Simulation summary

Q: What does r2SCAN+rVV10 give for Y2O2Te (space group I4/mmm)?
A: The magnetic moment is 0.00 μB per formula unit.

Task: estimate the r²SCAN result for Ba₂NF (space group Cccm).
Answer: total spin moment 0.00 μB per formula unit

Q: What does r²SCAN give for Zr₃CoAs₂ (space group Pnma)?
A: The net moment per formula unit is 0.00 μB.

Task: estimate the GGA-PBE result for ScCr₂Ge₂ (space group P2/c).
Answer: magnetic moment 0.00 μB/formula unit

Q: What does r2SCAN+rVV10 give for VHfS4 (space group P-6m2) (remark: another spin order may be lower)?
A: The total spin moment is 1.01 μB/formula unit.

Q: What does r2SCAN+rVV10 give for RbGa6Ge (space group P-3m1)?
A: The magnetic moment per formula unit is 0.00 μB.

Q: What does r²SCAN give for fersmite (CaNb₂O₆)?
A: The magnetic moment is 0.00 μB/formula unit.

Task: estimate the r2SCAN50 result for MnZnF₄ (space group C2/c) (remark: other calculations of this phase find no net moment).
Answer: net magnetic moment 5.00 μB/formula unit

Task: estimate the OFR2 result for HfTaMn₂ (space group P4/mmm).
Answer: magnetic moment 0.47 μB/formula unit

Task: estimate the r²SCAN result for ZnInHfN₃ (space group Pca2₁).
Answer: magnetic moment 0.00 μB per formula unit

Task: estimate the r²SCAN result for BiAlS₂ (space group P2₁).
Answer: net magnetic moment 0.00 μB per formula unit

Task: estimate the HSEsol result for BaYAgSe₃ (space group Cmcm).
Answer: total magnetic moment 0.00 μB per formula unit

Task: estimate the SCAN result for Ba₂SrCaF₈ (space group I4/mmm).
Answer: net magnetic moment 0.00 μB/formula unit

Q: What does r²SCAN give for GeSiO₄ (space group Cmcm)?
A: The magnetic moment is 0.00 μB per formula unit.

Task: estimate the r2SCAN+rVV10 result for C₂₀H₄₀CuN₆O₈ (space group P1̄).
Answer: total magnetic moment 1.00 μB per formula unit

Q: What does r²SCAN give for Sr2CdO3 (space group P-3m1)?
A: The total magnetic moment is 0.00 μB/formula unit.

Q: What does PBEsol+SOC give for PrMn₂Ge₂ (space group I4/mmm) (remark: doubtful: the run may have ended in a false, metastable or unconverged electronic or spin state; other calculations of this phase find no net moment)?
A: The total spin moment is 5.63 μB per formula unit.

Q: What does GGA-PBE give for B2 CoFe (space group Pm-3m)?
A: The magnetic moment is 4.53 μB/formula unit.

Q: What does r2SCAN+rVV10 give for CuSn₂Bi₃ (space group P3)?
A: The total magnetic moment per formula unit is 0.00 μB.

Q: What does r²SCAN give for Sc₇Ti₂TaN₁₀ (space group P6₃/mmc)?
A: The total magnetic moment is 0.00 μB per formula unit.

Task: estimate the r2SCAN+rVV10 result for Li₅Pt₄Bi₄ (space group P4̄3m).
Answer: magnetic moment per formula unit 0.00 μB

Task: estimate the r2SCAN+U result for TiPO4 (space group Pnma).
Answer: total spin moment 1.00 μB/formula unit

Q: What does r2SCAN+U give for Na₂LiPuBr₆ (space group R3)?
A: The total magnetic moment per formula unit is 5.0 μB.

Q: What does r2SCAN+rVV10 give for TaNi₂Te₃ (space group P2₁/m)?
A: The total magnetic moment is 0.00 μB per formula unit.